First-principles data

Co2Pd2Cu3 (Imm2, #44) was studied in PBEsol+DMFT, where its electronic heat capacity coefficient γ equals 76.72 mJ/(mol K²).
Within PBEsol+DMFT, YPtPdIn (F-43m, #216) is found to have an electronic heat capacity coefficient γ of 4.500 mJ/(mol K²).
Cu2PbS2Te (Imm2) was studied in PBEsol+DMFT, where its electronic heat capacity coefficient γ equals 11.574 mJ/(mol K²).
Mn5Ni (P-62m, #189) was studied in PBEsol+DMFT, where its electronic heat capacity coefficient γ equals 29.556 mJ/(mol K²).
Within PBEsol+DMFT, LaRu2Ga2B (P4/mmm, #123) is found to have an electronic heat capacity coefficient γ of 4.968 mJ/(mol K²).
Rh2NiSn (Fm-3m) was studied in PBEsol+DMFT, where its electronic heat capacity coefficient γ equals 27.220 mJ/(mol K²).
Within PBEsol+DMFT, Co2PtNi3Al6(100) surface (P2/m, #10) (12.2 Å film) is found to have an electronic heat capacity coefficient γ of 24.40 mJ/(mol K²).
Within PBEsol+DMFT, CuClI (P-1, #2) is found to have an electronic heat capacity coefficient γ of 2.481 mJ/(mol K²).